DFT results

| compound | space group | theory | result |
|---|---|---|---|
| B-phase vanadium dioxide | - | r2SCAN | unit cell volume (Z = 8) 270.5 Å³ |
| Ta3In | P63/mmc | PET-OMAD-S (machine-learned potential) | unit cell volume (Z = 2) 146.4 Å³ |
| Hf3P2S3 | P-62m | optB88-vdW | unit cell volume 156.4 Å³; number of atoms in the cell 8 |
| SrPtGa2Ge | Imm2 | r2SCAN | unit cell volume (10 atoms) 199.8 Å³; volume per atom 19.98 Å³ |
| Ca3Mg2Li2P4 | P-3m1 | PBEsol | unit cell volume 218.0 Å³; number of formula units Z 1 |
| SiNH | Pmn21 | r2SCAN | unit cell volume 68.76 Å³; number of formula units Z 2; volume per atom 11.46 Å³ |
| SrCaN12 | F222 | PBEsol | unit cell volume 772.6 Å³; number of formula units Z 4 |
| SeO3 | P-421c | rev-vdW-DF2 | unit cell volume 488.3 Å³; number of atoms in the cell 32 |